formula & space group & case & theory & result \\
\hline
layered perovskite NaLaTiO$_4$ & - & negative charge carriers (e⁻) & r²SCAN + SOC & thermopower S with 1e+18 carriers/cm³ at 900 K -662 μV/K; thermopower S with 1e+19 carriers/cm³ at 900 K -464 μV/K; thermopower S with 1e+20 carriers/cm³ at 900 K -266 μV/K; thermopower S with 1e+21 carriers/cm³ at 900 K -81 μV/K \\
wurtzite GaN & P63mc & S on N's site next to a vacancy of N & r2SCAN meta-GGA & charge-state transition level (+2/+1) referenced to the VBM 1.73 eV; charge-state transition level (+1/0) referenced to the VBM 1.95 eV \\
tetragonal SiSe$_2$ & No. 122 & oxygen on the selenium site (O$_{Se}$) & HSE06 hybrid DFT & charge-state transition level (0/−2) referenced to the VBM 3.19 eV; charge-state transition level (0/−2) under the CBM 0.08 eV \\
trigonal LiMnVF$_6$ & No. 150 & - & r²SCAN+U & r.m.s. amplitude of thermal vibration of F along the c-axis at T = 298 K 0.108 Å; rms thermal displacement of F atoms normal to the c axis at 298 K 0.105 Å \\
cubic ZrCrRuAl & No. 216 & - & r2SCAN meta-GGA & site-projected magnetic moment of Zr -0.13 μ_B; site-projected magnetic moment of Cr 3.11 μ_B; site-projected magnetic moment of Al -0.06 μ_B \\
monoclinic NbO$_2$ & No. 14 & - & r2SCAN meta-GGA & temperature coefficient of the conduction band edge at room temperature (fixed lattice) 0.06 meV/K; ZPR_c at fixed lattice constants -30 meV; phonon-induced CBM shift at room temperature in a fixed cell -15 meV \\
triclinic MnOs$_2$O$_8$ & No. 2 & - & r²SCAN+rVV10 & E$_{form}$ -1.21 eV/atom \\
monoclinic C$_9$H$_{13}$N$_5$O$_5$ & No. 4 & - & r²SCAN+rVV10 & N 2p PDOS per atom integrated over occupied states 3.5; occupied N 2p band center relative to the valence band maximum -5.02 eV \\